K3Bi3TeS2Se3 (Cm, No. 8) by r2SCAN meta-GGA → static dielectric constant 47
LiCrMo2O8 (lithium chromium molybdenum oxide) (P-1, No. 2) by r²SCAN+U and HSE06 → static dielectric constant 9